| Compound | Symmetry | System | Functional | Binding energy of one added S atom [eV] | Volume that one added S atom takes up [Å³] | Change of the cell's net moment with one S atom added [μB] |
|---|---|---|---|---|---|---|
| Ta6CN2 | P-31m | interstitial S | r²SCAN | -2.05 | 13.5 | 0.00 |
| Zr3InN | Cmcm | interstitial S | r²SCAN | 0.10 | 18.9 | 0.00 |